Crystal; Symmetry; Functional; Long-wavelength refractive index (mean over directions)
ordered In₀.₅Ga₀.₅BN₂; I4̄2m; PBEsol; 2.515